Simulation summary

compound, space group, method, result
Ag2Zn5, R-3m, DFT-r2SCAN, principal component of the electric field gradient at the silver site 0.48 ×10²¹ V/m²; electric field gradient asymmetry η at the silver nucleus 0.00
InAsSe3, Cmc21, r²SCAN+rVV10, principal component of the electric field gradient at the indium site 3.90 ×10²¹ V/m²; electric field gradient asymmetry η at the indium nucleus 0.11; unsigned quadrupole coupling constant (QCC) of In 72.7 MHz; maximum indium nuclear quadrupole resonance (NQR) frequency 12.1 MHz; principal component of the electric field gradient at the arsenic site -5.11 ×10²¹ V/m²; electric field gradient asymmetry η at the arsenic nucleus 0.57
La2ScRh4Si3, P-4m2, DFT-r2SCAN, principal component of the electric field gradient at the lanthanum site 7.13 ×10²¹ V/m²; electric field gradient asymmetry η at the lanthanum nucleus 0.98; unsigned quadrupole coupling constant (QCC) of La 35.5 MHz; maximum lanthanum nuclear quadrupole resonance (NQR) frequency 6.83 MHz; principal component of the electric field gradient at the scandium site 3.31 ×10²¹ V/m²; electric field gradient asymmetry η at the scandium nucleus 0.00
Ca2Ni4Ga3Si, P-4m2, DFT-r2SCAN, principal component of the electric field gradient at the calcium site 0.65 ×10²¹ V/m²; electric field gradient asymmetry η at the calcium nucleus 0.27; unsigned quadrupole coupling constant (QCC) of Ca 0.642 MHz; maximum calcium nuclear quadrupole resonance (NQR) frequency 0.137 MHz; principal component of the electric field gradient at the silicon site -2.24 ×10²¹ V/m²; electric field gradient asymmetry η at the silicon nucleus 0.00
La7PCl12, "R-3, rhombohedral", r²SCAN+rVV10, principal component of the electric field gradient at the phosphorus site 0.54 ×10²¹ V/m²; electric field gradient asymmetry η at the phosphorus nucleus 0.00
klebelsbergite (Sb4O4(SO4)(OH)2), -, DFT-r2SCAN, principal component of the electric field gradient at the sulfur site 1.89 ×10²¹ V/m²; electric field gradient asymmetry η at the sulfur nucleus 0.65; unsigned quadrupole coupling constant (QCC) of S 3.17 MHz; maximum sulfur nuclear quadrupole resonance (NQR) frequency 1.69 MHz
CsKCaCl4, "I4mm, tetragonal", r²SCAN+rVV10, principal component of the electric field gradient at the cesium site -4.33 ×10²¹ V/m²; electric field gradient asymmetry η at the cesium nucleus 0.00; unsigned quadrupole coupling constant (QCC) of Cs 0.359 MHz; maximum cesium nuclear quadrupole resonance (NQR) frequency 0.077 MHz; principal component of the electric field gradient at the potassium site -0.72 ×10²¹ V/m²; electric field gradient asymmetry η at the potassium nucleus 0.00
KCr2F12, P-1, r²SCAN+U+rVV10, principal component of the electric field gradient at the potassium site 0.69 ×10²¹ V/m²; electric field gradient asymmetry η at the potassium nucleus 0.24; unsigned quadrupole coupling constant (QCC) of K 1.01 MHz; maximum potassium nuclear quadrupole resonance (NQR) frequency 0.511 MHz; principal component of the electric field gradient at the chromium site 6.03 ×10²¹ V/m²; electric field gradient asymmetry η at the chromium nucleus 0.16
BaRhBiSb, "Cmcm, orthorhombic", r²SCAN+rVV10, principal component of the electric field gradient at the bismuth site -33.0 ×10²¹ V/m²; electric field gradient asymmetry η at the bismuth nucleus 0.28; unsigned quadrupole coupling constant (QCC) of Bi 337 MHz; maximum bismuth nuclear quadrupole resonance (NQR) frequency 55.8 MHz; principal component of the electric field gradient at the antimony site 31.1 ×10²¹ V/m²; electric field gradient asymmetry η at the antimony nucleus 0.58
Na2ZnSi2O6, "Fdd2, orthorhombic", DFT-r2SCAN, principal component of the electric field gradient at the sodium site -1.13 ×10²¹ V/m²; electric field gradient asymmetry η at the sodium nucleus 0.78; unsigned quadrupole coupling constant (QCC) of Na 2.83 MHz; maximum sodium nuclear quadrupole resonance (NQR) frequency 1.55 MHz; principal component of the electric field gradient at the zinc site 2.62 ×10²¹ V/m²; electric field gradient asymmetry η at the zinc nucleus 0.54
Y8RhGe3Te4, "R-3m, rhombohedral", r²SCAN+rVV10, principal component of the electric field gradient at the germanium site -1.20 ×10²¹ V/m²; electric field gradient asymmetry η at the germanium nucleus 0.70; unsigned quadrupole coupling constant (QCC) of Ge 5.70 MHz; maximum germanium nuclear quadrupole resonance (NQR) frequency 0.912 MHz
YSc6Zr, "P-6m2, hexagonal", DFT-r2SCAN, principal component of the electric field gradient at the yttrium site 1.41 ×10²¹ V/m²; electric field gradient asymmetry η at the yttrium nucleus 0.00; principal component of the electric field gradient at the zirconium site 0.48 ×10²¹ V/m²; electric field gradient asymmetry η at the zirconium nucleus 0.00; unsigned quadrupole coupling constant (QCC) of Zr 2.02 MHz; maximum zirconium nuclear quadrupole resonance (NQR) frequency 0.607 MHz
Fr2GeTe3O12, "R-3m, rhombohedral", DFT-r2SCAN, principal component of the electric field gradient at the tellurium site -16.2 ×10²¹ V/m²; electric field gradient asymmetry η at the tellurium nucleus 0.25
C4H9NO3, "P2_12_12_1, orthorhombic", r²SCAN+rVV10, principal component of the electric field gradient at the nitrogen site 2.66 ×10²¹ V/m²; electric field gradient asymmetry η at the nitrogen nucleus 0.21; unsigned quadrupole coupling constant (QCC) of N 1.31 MHz; maximum nitrogen nuclear quadrupole resonance (NQR) frequency 1.05 MHz
Ba2IrO4, "I4_1/acd, tetragonal", DFT-r2SCAN, principal component of the electric field gradient at the barium site 3.47 ×10²¹ V/m²; electric field gradient asymmetry η at the barium nucleus 0.07; unsigned quadrupole coupling constant (QCC) of Ba 19.8 MHz; maximum barium nuclear quadrupole resonance (NQR) frequency 9.92 MHz
CeB6, "Pm-3m, cubic", DFT-r2SCAN, principal component of the electric field gradient at the boron site -1.09 ×10²¹ V/m²; electric field gradient asymmetry η at the boron nucleus 0.00; unsigned quadrupole coupling constant (QCC) of B 1.07 MHz; maximum boron nuclear quadrupole resonance (NQR) frequency 0.534 MHz